Calculated properties

Calculations on zircon-type terbium(III) phosphate with SCAN yield a conventional cell volume of 286.6 Å³ and a number of formula units Z of 4. With PET-OMAD-S (machine-learned potential), we obtain for CdZnSe2 (space group P-4m2) a conventional cell volume of 100.5 Å³ and a number of atoms in the cell of 4.